Computed values

Task: estimate the DFT-r2SCAN result for Na4Mg3Sb2O10 in C2.
Answer: net spin moment 0.00 μB/atom

Q: What does DFT-r2SCAN give for CuScS2 in P3m1?
A: The net spin moment is 0.00 μB/atom.

Q: What does DFT-r2SCAN give for NaInAl2Se4 in I422?
A: The net spin moment is 0.00 μB/atom.

Q: What does DFT-r2SCAN give for ScTi2Al7 in Cmmm?
A: The net spin moment is 0.00 μB/atom.

Q: What does r²SCAN+D4 give for ZnSb2O4 in Pbcn?
A: The net spin moment is 0.00 μB/atom.

Q: What does DFT-PBEsol give for T2-W5SiB2?
A: The net spin moment is 0.00 μB/atom.

Q: What does DFT (LDA) give for NiWMoAl in F-43m (with the lattice vectors of TiWMoAl)?
A: The net spin moment is 0.00 μB/atom.

Task: estimate the DFT-r2SCAN result for hafnium(IV) nitride in P21/m.
Answer: net spin moment 0.00 μB/atom